PtPd6Mn (Fm-3m)
functional: r²SCAN
remark: metallic, and in good metals electrons carry most of the heat
B/G ratio: 2.88
compressional wave velocity: 4.71 km s⁻¹
speed of sound (transverse waves): 2.29 km s⁻¹
mean acoustic wave velocity: 2.57 km s⁻¹
Debye temperature: 311 K
theoretical minimum κ_L: 0.85 W/(m K)

MoTaN (P4/nmm)
functional: r²SCAN
remark: Its bands change steeply within kT of the Fermi level, as in a semimetal, so the values depend strongly on where the functional puts the bands' edges
plasma frequency along the a axis: 6.6 eV
ω_p (E ∥ c): 2.0 eV

ordered In0.5Al0.5N (Pmc21), point defect N_{Al}
functional: r2SCAN with HSE06 band edges
number of unpaired spins in charge state +2: 0.00
number of unpaired spins in charge state +1: 1
number of unpaired spins in charge state 0: 0.00
number of unpaired spins in charge state -2: 0.00

Ba2CN2Br2 (C2/m), -0.5% (001) biaxial strain
functional: r2SCAN+D4
static relative permittivity: 7.6

Au3Lu3Sb4 (I-43d), temperature: 600, bands: hse06, carriers: holes, doping: 19
functional: perturbation theory (r2SCAN)
electronic relative permittivity ε_el provided to AMSET: 23.4

Sn4ZnTe5 (I4)
functional: r²SCAN
ΔE_f: -0.25 eV atom⁻¹

amorphous Al2O3–MgO–HfO2 (25 mol% Al2O3, 47.5 mol% MgO, 27.5 mol% HfO2)
functional: r2SCAN+rVV10
remark: a learned potential made the glass
mass density (ρ): 4.897 g/cm3
Young's modulus: 142 GPa
average cation CN: 4.99
bond length averaged over all bonds: 1.966 Å
formation energy per atom: -3.25 eV atom⁻¹

Ti8Ge2C3N3 (P-3m1)
functional: r²SCAN
intensity reflection coefficient at 450 nm: 47 %
intensity reflection coefficient at 550 nm: 57 %
intensity reflection coefficient at 633 nm: 63 %
intensity reflection coefficient at 650 nm: 62 %

BiCdSrH (P4/nmm)
functional: r2SCAN+D4
CBM effective mass: 0.19 m_0

HfBi2CaO6 (R3)
functional: HSE06
V/N: 15.3 Å³/atom

MnCs2I2Br4 (I4/mmm)
functional: r2SCAN+U+rVV10
size of the Mn NMR quadrupolar coupling C_Q: 28.6 MHz
highest ν_NQR(Mn): 8.59 MHz
electric field gradient V_zz at I: 75.7 ×10²¹ V/m²
EFG asymmetry parameter η at the I site: 0.00
size of the I NMR quadrupolar coupling C_Q: 1260 MHz
highest ν_NQR(I): 378 MHz

Pd2Mn2B (P4/mmm)
functional: r²SCAN
largest site-resolved magnetic moment: 3.26 μ_B
saturation magnetization: 0.00 T
abs(P(E_F)): 0.00 %
FM stabilisation energy against the most favourable competing order: -19 meV per magnetic atom